Calculated properties

Pt$_{2}$Ta (110) surface in Immm, 11.4 Å slab / r²SCAN+SOC / WF 4.92 eV
Pb5HgTe6 in C2/m / GGA-PBEsol / bulk elastic modulus 45 GPa
RhSn$_{2}$ in Cmce / r²SCAN / Rh 4d orbital occupancy per atom 8.5 / band center ε_4d − E$_{F}$ of occupied Rh states -2.57 eV / Sn 5s orbital occupancy per atom 1.4 / band center ε_5s − E$_{F}$ of occupied Sn states -7.51 eV / Sn 5p orbital occupancy per atom 2.5 / band center ε_5p − E$_{F}$ of occupied Sn states -3.54 eV
S$_{3}$Te$_{4}$Zn$_{7}$ in Imm2, shear strain of +1.5% between the [001] and [100] directions / r²SCAN / lowest Γ-point phonon frequency excluding acoustic modes (imaginary reported as negative) 38.08 cm^-1
AgBiF$_{5}$K in C2/c / r²SCAN / mean atoms-in-molecules (AIM) charge on K 0.90 e / mean atoms-in-molecules (AIM) charge on Ag 0.76 e / mean atoms-in-molecules (AIM) charge on Bi 2.24 e / mean atoms-in-molecules (AIM) charge on F -0.78 e
CoO$_{3}$PScSr$_{2}$ in P4/nmm, T/K = 300 / r²SCAN (remark: metallic, and in good metals electrons carry most of the heat; the lattice part leaves out scattering by electrons, so may be too high) / κ$_{L}$,a 3.1 W/m·K / lattice contribution to the b-axis thermal conductivity 3.1 W/m·K / κ$_{L}$,c 1.3 W/m·K
Pd3In in Pmm2 / PBEsol+DMFT / long-time d-shell moment in the paramagnet (maximum over sites) 0.025 Bohr magnetons / highest instantaneous on-site magnetic moment of the d electrons 0.674 Bohr magnetons / m*/m$_{band}$ 1.046
PtSe2 in P21/c / r²SCAN+rVV10 / lattice parameter a 4.201 Å / b 5.678 Å / unit-cell parameter c 5.860 Å / theoretical density 8.689 g/cm^3 / ⟨d$_{NN}$⟩ 2.427 Å / ∠(a, c) of the conventional cell 105.1 °; vs experiment: PtSe2 (P-3m1): density 9.53 g/cm³
I41/amd Sn(110) on Im-3m Fe(110) / r²SCAN+rVV10 / work of separation 2.58 J/m^2 / minimum atom–atom distance between film and substrate 2.58 Å / CPD -0.50 eV
ordered CuGa$_{0.5}$Al$_{0.5}$S$_{2}$ in I-4, conduction-band electrons / HSE06+SOC / peak thermoelectric power factor per relaxation time at 600 K for a thermopower magnitude of 100 μV/K or more 5.2 ×10¹⁰ W/(m K² s)
AuCIrY$_{2}$ in P4/mmm, 193Ir Mössbauer spectroscopy / r²SCAN / Ir isomer shift δ (vs. Ir metal) 1.37 mm/s
double perovskite Ca$_{2}$INaO$_{6}$, substitutional dysprosium on the calcium site, in equilibrium with the host's decomposition products / r²SCAN with HSE06 band edges / formation energy (charge +1, Fermi level at VBM) -1.77 eV